DFT results

Crystal & Symmetry & Functional & Result \\
\hline
tetragonal V₅GeSi₂ & #140 & DFT-r2SCAN & plasma frequency 2.97 eV; rms Fermi velocity 2.85 ×10⁵ m/s; resistivity times mean free path 16.7 ×10⁻¹⁶ Ω m²; lowest plasma frequency 2.85 eV; highest plasma frequency 3.02 eV; resistivity times mean free path along best axis 16.3 ×10⁻¹⁶ Ω m² \\
rhombohedral Ti₈C₄ON₃ & #166 & DFT-r2SCAN & plasma frequency 5.11 eV; rms Fermi velocity 5.22 ×10⁵ m/s; resistivity times mean free path 10.5 ×10⁻¹⁶ Ω m²; lowest plasma frequency 4.47 eV; highest plasma frequency 5.39 eV; resistivity times mean free path along best axis 9.43 ×10⁻¹⁶ Ω m² \\
tetragonal PtIr₂Hf & #123 & DFT-r2SCAN & plasma frequency 5.46 eV; rms Fermi velocity 6.63 ×10⁵ m/s; resistivity times mean free path 11.5 ×10⁻¹⁶ Ω m²; lowest plasma frequency 5.05 eV; highest plasma frequency 5.65 eV; resistivity times mean free path along best axis 10.7 ×10⁻¹⁶ Ω m² \\
CaPt4Bi12 & Im-3 & r2SCAN+rVV10 & plasma frequency 3.52 eV; rms Fermi velocity 5.38 ×10⁵ m/s; resistivity times mean free path 23.6 ×10⁻¹⁶ Ω m² \\
tetragonal IrMn₂Ti₃ & #123 & DFT-r2SCAN & plasma frequency 4.03 eV; rms Fermi velocity 4.45 ×10⁵ m/s; resistivity times mean free path 14.8 ×10⁻¹⁶ Ω m²; lowest plasma frequency 3.36 eV; highest plasma frequency 4.33 eV; resistivity times mean free path along best axis 12.5 ×10⁻¹⁶ Ω m² \\
VCr3Mn4 & Pmmm & DFT-r2SCAN & plasma frequency 4.31 eV; rms Fermi velocity 4.73 ×10⁵ m/s; resistivity times mean free path 13.5 ×10⁻¹⁶ Ω m²; lowest plasma frequency 3.81 eV; highest plasma frequency 5.08 eV; resistivity times mean free path along best axis 9.39 ×10⁻¹⁶ Ω m² \\
hexagonal PdMg₅ & #189 & DFT-r2SCAN & plasma frequency 6.80 eV; rms Fermi velocity 9.79 ×10⁵ m/s; resistivity times mean free path 10.9 ×10⁻¹⁶ Ω m²; lowest plasma frequency 6.77 eV; highest plasma frequency 6.82 eV; resistivity times mean free path along best axis 10.8 ×10⁻¹⁶ Ω m² \\
LaAu2Zn3 & P6/mmm & DFT-r2SCAN & plasma frequency 5.39 eV; rms Fermi velocity 6.51 ×10⁵ m/s; resistivity times mean free path 12.1 ×10⁻¹⁶ Ω m²; lowest plasma frequency 5.04 eV; highest plasma frequency 6.04 eV; resistivity times mean free path along best axis 10.7 ×10⁻¹⁶ Ω m² \\
orthorhombic Bi₃In₅ & #65 & r2SCAN+rVV10 & plasma frequency 6.90 eV; rms Fermi velocity 10.0 ×10⁵ m/s; resistivity times mean free path 11.1 ×10⁻¹⁶ Ω m²; lowest plasma frequency 6.14 eV; highest plasma frequency 7.43 eV; resistivity times mean free path along best axis 9.46 ×10⁻¹⁶ Ω m² \\
orthorhombic IrNiYLa & #38 & DFT-r2SCAN & plasma frequency 4.00 eV; rms Fermi velocity 4.81 ×10⁵ m/s; resistivity times mean free path 15.3 ×10⁻¹⁶ Ω m²; lowest plasma frequency 3.75 eV; highest plasma frequency 4.16 eV; resistivity times mean free path along best axis 13.6 ×10⁻¹⁶ Ω m² \\
orthorhombic RhCoLa₂Ge₄ & #38 & DFT-r2SCAN & plasma frequency 2.71 eV; rms Fermi velocity 3.71 ×10⁵ m/s; resistivity times mean free path 27.8 ×10⁻¹⁶ Ω m²; lowest plasma frequency 1.72 eV; highest plasma frequency 3.44 eV; resistivity times mean free path along best axis 18.8 ×10⁻¹⁶ Ω m² \\
monoclinic AgCu₃La₃ & #12 & DFT-r2SCAN & plasma frequency 2.77 eV; rms Fermi velocity 3.03 ×10⁵ m/s; resistivity times mean free path 20.9 ×10⁻¹⁶ Ω m²; lowest plasma frequency 2.26 eV; highest plasma frequency 3.46 eV; resistivity times mean free path along best axis 13.9 ×10⁻¹⁶ Ω m² \\
YMg4Pd & Pmma & DFT-r2SCAN & plasma frequency 3.86 eV; rms Fermi velocity 4.93 ×10⁵ m/s; resistivity times mean free path 17.4 ×10⁻¹⁶ Ω m²; lowest plasma frequency 2.86 eV; highest plasma frequency 4.50 eV; resistivity times mean free path along best axis 13.4 ×10⁻¹⁶ Ω m² \\
tetragonal GaRhZr₄ & #97 & DFT-r2SCAN & plasma frequency 3.09 eV; rms Fermi velocity 3.29 ×10⁵ m/s; resistivity times mean free path 17.9 ×10⁻¹⁶ Ω m²; lowest plasma frequency 2.24 eV; highest plasma frequency 4.31 eV; resistivity times mean free path along best axis 9.88 ×10⁻¹⁶ Ω m² \\
AgSn2Sb3 & Cc & r2SCAN+rVV10 & plasma frequency 0.96 eV; rms Fermi velocity 4.57 ×10⁵ m/s; resistivity times mean free path 258 ×10⁻¹⁶ Ω m²; lowest plasma frequency 0.69 eV; highest plasma frequency 1.26 eV; resistivity times mean free path along best axis 155 ×10⁻¹⁶ Ω m² \\
tetragonal Rh₂HfY₂ & #127 & DFT-r2SCAN & plasma frequency 3.15 eV; rms Fermi velocity 3.24 ×10⁵ m/s; resistivity times mean free path 17.8 ×10⁻¹⁶ Ω m²; lowest plasma frequency 2.75 eV; highest plasma frequency 3.82 eV; resistivity times mean free path along best axis 11.0 ×10⁻¹⁶ Ω m² \\
trigonal AgCu₈Sc₃ & #156 & DFT-r2SCAN & plasma frequency 3.28 eV; rms Fermi velocity 2.98 ×10⁵ m/s; resistivity times mean free path 14.8 ×10⁻¹⁶ Ω m²; lowest plasma frequency 2.62 eV; highest plasma frequency 3.56 eV; resistivity times mean free path along best axis 12.7 ×10⁻¹⁶ Ω m² \\
tetragonal V₂ZrB₂ & #139 & DFT-r2SCAN & plasma frequency 4.86 eV; rms Fermi velocity 5.12 ×10⁵ m/s; resistivity times mean free path 11.2 ×10⁻¹⁶ Ω m²; lowest plasma frequency 4.70 eV; highest plasma frequency 4.93 eV; resistivity times mean free path along best axis 10.8 ×10⁻¹⁶ Ω m² \\
orthorhombic In₂Ca₂SrGe & #63 & DFT-r2SCAN & plasma frequency 2.76 eV; rms Fermi velocity 4.97 ×10⁵ m/s; resistivity times mean free path 34.1 ×10⁻¹⁶ Ω m²; lowest plasma frequency 1.33 eV; highest plasma frequency 4.37 eV; resistivity times mean free path along best axis 14.5 ×10⁻¹⁶ Ω m² \\
triclinic Al₂Ga₅Zn₂ & #2 & DFT-r2SCAN & plasma frequency 8.06 eV; rms Fermi velocity 11.4 ×10⁵ m/s; resistivity times mean free path 9.21 ×10⁻¹⁶ Ω m²; lowest plasma frequency 7.53 eV; highest plasma frequency 8.51 eV; resistivity times mean free path along best axis 8.53 ×10⁻¹⁶ Ω m² \\
monoclinic Sc₆C₂OS₃ & #12 & DFT-r2SCAN & plasma frequency 3.88 eV; rms Fermi velocity 5.27 ×10⁵ m/s; resistivity times mean free path 18.0 ×10⁻¹⁶ Ω m²; lowest plasma frequency 3.27 eV; highest plasma frequency 4.23 eV; resistivity times mean free path along best axis 15.5 ×10⁻¹⁶ Ω m² \\
tetragonal Zn₂Au₂Sb & #139 & DFT-r2SCAN & plasma frequency 6.79 eV; rms Fermi velocity 9.72 ×10⁵ m/s; resistivity times mean free path 10.9 ×10⁻¹⁶ Ω m²; lowest plasma frequency 4.73 eV; highest plasma frequency 7.61 eV; resistivity times mean free path along best axis 8.95 ×10⁻¹⁶ Ω m² \\
tetragonal Ga₂CuY₂ & #127 & DFT-r2SCAN & plasma frequency 3.27 eV; rms Fermi velocity 3.78 ×10⁵ m/s; resistivity times mean free path 18.8 ×10⁻¹⁶ Ω m²; lowest plasma frequency 3.00 eV; highest plasma frequency 3.40 eV; resistivity times mean free path along best axis 17.9 ×10⁻¹⁶ Ω m² \\
monoclinic Al₄Ag₂Sc₃ & #12 & DFT-r2SCAN & plasma frequency 3.62 eV; rms Fermi velocity 3.89 ×10⁵ m/s; resistivity times mean free path 15.7 ×10⁻¹⁶ Ω m²; lowest plasma frequency 3.15 eV; highest plasma frequency 3.98 eV; resistivity times mean free path along best axis 13.3 ×10⁻¹⁶ Ω m² \\